monoclinic barium pyroborate [P2_1] was studied in r²SCAN, where its volumetric mass density equals 4.37 g/cm³, its energy above the convex hull of competing phases equals 5 meV atom⁻¹ and its atomisation energy per atom equals 6.38 eV per atom.
rhombohedral zirconium diselenide [R3m] was studied in r2SCAN+D3(BJ), where its mean atomic volume equals 25.5 Å^3/atom.
monoclinic Ga4Cu2Sr3 [C2/m] was studied in r²SCAN, where its Fermi-level density of states equals 0.47 per eV per atom.
The (0001) face of trigonal Fr3TeO3I [P3] was studied in r²SCAN, where its γ_surf equals 0.15 J/m2.
orthorhombic divanadium nitride [Pbcn] was studied in r²SCAN, where its perceptual lightness L* equals 81, its CIE a* equals 0.00, its b* equals 2 and its chroma (C*ab) equals 2.
tetragonal Ni4La2GeAs3 [P-4m2] was studied in r²SCAN, where its modulus of rigidity equals 58.0 GPa, its modulus of elasticity in tension equals 150 GPa, its Poisson's ratio (μ) equals 0.30, its volumetric mass density equals 7.93 g/cm³, its hydrostatic bulk modulus equals 124 GPa and its universal anisotropy index A^U equals 0.15.
Within r2SCAN+rVV10, Fd-3m Ag2MoO4(110) on P213 OsSi(110) is found to have a work of separation per unit area of 2.26 J/m2, a closest atomic contact across the interface of 1.68 angstrom and an interface dipole of -0.498 eV.
tetragonal IrTi2 [I4/mmm] was studied in r²SCAN (remark: without LO-TO splitting), where its highest phonon wavenumber at q = 0 (without LO–TO splitting) equals 365 cm-1.